Computed values

crystal, symmetry, functional, result
Gd2ThMg, P4/mmm, r²SCAN, real part ε1 of the complex permittivity for 633 nm light -6.9; Im(ε) at 633 nm 23
ScCuIn, Pmma, r²SCAN, "lightness in the CIE L*a*b* color space 79; CIELAB a* (+ red, − green) 1; CIELAB b* 5; C*ab 5"